Simulation summary

r²SCAN run on Tb2BaO4 (Pnma), at 300 K finished: median phonon group velocity (heat-carrying modes, κ_max direction) = 1.9 km s⁻¹, median lifetime of heat-carrying phonons along the direction of highest thermal conductivity = 6.7 ps
r²SCAN+SOC run on AlAu2Mg (P6_3/mmc) finished: atomic volume = 18 Å3/atom